Calculated properties

Formula	Symmetry	Theory	Result
Rb2UCl6	C2/m, #12	r²SCAN+U	opposite-spin valence band edge below the VBM 1.64 eV; CBM offset between the two spin channels 0.92 eV
R32 Ni3Se2(10-11) on P21/c As2Se3(010)	-	r²SCAN+rVV10	minimum interfacial distance 2.42 Å; interfacial dipole 0.14 eV